Simulation summary

DFT-r2SCAN gives ScPd in #62 an absorption of a small sphere in water (400 to 700 nm) of 21 μm²/μm³ and an absorption of a small sphere in water (700 to 1350 nm) of 6.3 μm²/μm³.
DFT-r2SCAN predicts that Ta$_{3}$B$_{2}$ in #127 has an absorption of a small sphere in water (400 to 700 nm) of 12 μm²/μm³ and an absorption of a small sphere in water (700 to 1350 nm) of 5.0 μm²/μm³.
DFT-r2SCAN predicts that LaPdGeSi$_{2}$ in #107 has an absorption of a small sphere in water (400 to 700 nm) of 12 μm²/μm³ and an absorption of a small sphere in water (700 to 1350 nm) of 4.6 μm²/μm³.
DFT-r2SCAN predicts that MgIn$_{4}$ in #87 has an absorption of a small sphere in water (400 to 700 nm) of 3.4 μm²/μm³ and an absorption of a small sphere in water (700 to 1350 nm) of 0.90 μm²/μm³.
DFT-r2SCAN predicts that B2 YIr in #221 has an absorption of a small sphere in water (400 to 700 nm) of 25 μm²/μm³ and an absorption of a small sphere in water (700 to 1350 nm) of 3.8 μm²/μm³.
DFT-r2SCAN gives Pt5PbSi in P4/mmm an absorption of a small sphere in water (400 to 700 nm) of 11 μm²/μm³ and an absorption of a small sphere in water (700 to 1350 nm) of 2.4 μm²/μm³.
DFT-r2SCAN gives ZrPdIn$_{5}$ in #123 an absorption of a small sphere in water (400 to 700 nm) of 13 μm²/μm³ and an absorption of a small sphere in water (700 to 1350 nm) of 4.8 μm²/μm³.
DFT-r2SCAN gives WMoB2 in I41md an absorption of a small sphere in water (400 to 700 nm) of 13 μm²/μm³ and an absorption of a small sphere in water (700 to 1350 nm) of 3.6 μm²/μm³.
DFT-r2SCAN predicts that RhPd$_{3}$Sn$_{4}$ in #6 has an absorption of a small sphere in water (400 to 700 nm) of 14 μm²/μm³ and an absorption of a small sphere in water (700 to 1350 nm) of 5.3 μm²/μm³.
DFT-r2SCAN gives Pd$_{5}$Zn$_{2}$Al in #139 an absorption of a small sphere in water (400 to 700 nm) of 19 μm²/μm³ and an absorption of a small sphere in water (700 to 1350 nm) of 4.7 μm²/μm³.
DFT-r2SCAN gives Th$_{2}$TlH$_{4}$ in #140 an absorption of a small sphere in water (400 to 700 nm) of 19 μm²/μm³ and an absorption of a small sphere in water (700 to 1350 nm) of 4.9 μm²/μm³.
DFT-r2SCAN predicts that La$_{2}$Zn$_{3}$ in #43 has an absorption of a small sphere in water (400 to 700 nm) of 20 μm²/μm³ and an absorption of a small sphere in water (700 to 1350 nm) of 4.0 μm²/μm³.
DFT-r2SCAN predicts that Sr$_{2}$AlGe in #38 has an absorption of a small sphere in water (400 to 700 nm) of 16 μm²/μm³ and an absorption of a small sphere in water (700 to 1350 nm) of 5.2 μm²/μm³.
DFT-r2SCAN gives YAu$_{2}$ZnGa$_{2}$ in #164 an absorption of a small sphere in water (400 to 700 nm) of 18 μm²/μm³ and an absorption of a small sphere in water (700 to 1350 nm) of 4.4 μm²/μm³.
r2SCAN+rVV10 predicts that NbSe$_{2}$S in #11 has an absorption of a small sphere in water (400 to 700 nm) of 12 μm²/μm³ and an absorption of a small sphere in water (700 to 1350 nm) of 4.9 μm²/μm³.
DFT-r2SCAN predicts that LaMg$_{11}$Ni in #12 has an absorption of a small sphere in water (400 to 700 nm) of 14 μm²/μm³ and an absorption of a small sphere in water (700 to 1350 nm) of 3.4 μm²/μm³.
DFT-r2SCAN gives Ca2AgGeSi2 in Fmmm an absorption of a small sphere in water (400 to 700 nm) of 10 μm²/μm³ and an absorption of a small sphere in water (700 to 1350 nm) of 5.1 μm²/μm³.
DFT-r2SCAN predicts that Y$_{4}$TeS$_{3}$ in #194 has an absorption of a small sphere in water (400 to 700 nm) of 45 μm²/μm³ and an absorption of a small sphere in water (700 to 1350 nm) of 5.2 μm²/μm³.
DFT-r2SCAN predicts that Cr$_{5}$Fe in #65 has an absorption of a small sphere in water (400 to 700 nm) of 7.3 μm²/μm³ and an absorption of a small sphere in water (700 to 1350 nm) of 2.2 μm²/μm³.
DFT-r2SCAN predicts that Hf3Zr2Sn2 in C2/m has an absorption of a small sphere in water (400 to 700 nm) of 14 μm²/μm³ and an absorption of a small sphere in water (700 to 1350 nm) of 4.9 μm²/μm³.
DFT-r2SCAN gives LaNi$_{4}$As$_{2}$ in #166 an absorption of a small sphere in water (400 to 700 nm) of 21 μm²/μm³ and an absorption of a small sphere in water (700 to 1350 nm) of 7.1 μm²/μm³.
DFT-r2SCAN gives Sr3Pd3In8 in Immm an absorption of a small sphere in water (400 to 700 nm) of 16 μm²/μm³ and an absorption of a small sphere in water (700 to 1350 nm) of 4.6 μm²/μm³.
DFT-r2SCAN predicts that Mg3Ag7Ga2 in I4/mmm has an absorption of a small sphere in water (400 to 700 nm) of 17 μm²/μm³ and an absorption of a small sphere in water (700 to 1350 nm) of 3.3 μm²/μm³.
DFT-r2SCAN gives LaRhPd in #74 an absorption of a small sphere in water (400 to 700 nm) of 13 μm²/μm³ and an absorption of a small sphere in water (700 to 1350 nm) of 3.6 μm²/μm³.